Within DFT (LDA), tetragonal Mo3Ti5 (No. 123) (under uniaxial strain of -2.25% in the [001] direction) is found to have a mean atomic volume of 15.2 Å^3/atom.